Simulation summary

r²SCAN gives GdO6RhSr3 in R-3c an elastic constant (C11) of 182 GPa, an elastic constant (C12) of 75.7 GPa, an elastic constant (C13) of 71.1 GPa, an elastic constant (C33) of 265 GPa, an elastic constant (C44) of 69.1 GPa and an elastic constant (C14) of 10.4 GPa.
r2SCAN and HSE06 predicts that IrMgO6Zn2 in R3 has an elastic constant (C11) of 285 GPa, an elastic constant (C12) of 141 GPa, an elastic constant (C13) of 113 GPa, an elastic constant (C33) of 234 GPa, an elastic constant (C44) of 69.1 GPa and an elastic constant (C14) of 3.6 GPa.
r²SCAN predicts that PdPtRuTa in Pmmm has an elastic constant (C11) of 410 GPa, an elastic constant (C12) of 224 GPa, an elastic constant (C13) of 204 GPa, an elastic constant (C22) of 405 GPa, an elastic constant (C23) of 192 GPa and an elastic constant (C33) of 426 GPa.
r²SCAN gives AgCaLaSi3 in Fmmm an elastic constant (C44) of 36.3 GPa, an elastic constant (C55) of 56.8 GPa and an elastic constant (C66) of 49.4 GPa.
r²SCAN predicts that YMgIn in P-62m has an elastic constant (C11) of 107 GPa, an elastic constant (C12) of 26.4 GPa, an elastic constant (C13) of 37.8 GPa, an elastic constant (C33) of 107 GPa and an elastic constant (C44) of 57.0 GPa.
r²SCAN gives HfTaO3N in P21 an elastic constant (C44) of 96.3 GPa, an elastic constant (C55) of 105 GPa, an elastic constant (C66) of 144 GPa, an elastic constant (C15) of 44.9 GPa, an elastic constant (C25) of -3.2 GPa and an elastic constant (C35) of -15.0 GPa.
r2SCAN+rVV10 predicts that C10H9Cl2HgN3 in P-1 has an elastic constant (C45) of -0.5 GPa, an elastic constant (C46) of -2.2 GPa and an elastic constant (C56) of 2.0 GPa.
r²SCAN predicts that CuO8TmW2 in P2/c has an elastic constant (C46) of 13.1 GPa.
r²SCAN predicts that CaF6SnZn in P312 has an elastic constant (C11) of 87.9 GPa, an elastic constant (C12) of 71.4 GPa, an elastic constant (C13) of 54.4 GPa, an elastic constant (C33) of 61.5 GPa, an elastic constant (C44) of 29.0 GPa and an elastic constant (C15) of -6.3 GPa.
r2SCAN+U predicts that Ba2VO(PO4)2 in C2/c has an elastic constant (C44) of 28.5 GPa, an elastic constant (C55) of 46.2 GPa, an elastic constant (C66) of 20.2 GPa, an elastic constant (C15) of -8.2 GPa, an elastic constant (C25) of -3.2 GPa and an elastic constant (C35) of -17.4 GPa.
r²SCAN predicts that AsCsF4 in P2_1 has an elastic constant (C46) of -0.7 GPa.
r²SCAN predicts that Ge2ScY in Amm2 has an elastic constant (C44) of 54.1 GPa, an elastic constant (C55) of 37.2 GPa and an elastic constant (C66) of 98.7 GPa.
r²SCAN predicts that O3PbTi in P2/c has an elastic constant (C46) of 2.8 GPa.